Computed values

r2SCAN gives triclinic Pb2GaF7 in #2 a volume of the unit cell (Z = 2) of 284.4 Å³ and a volume per atom of 14.22 Å³.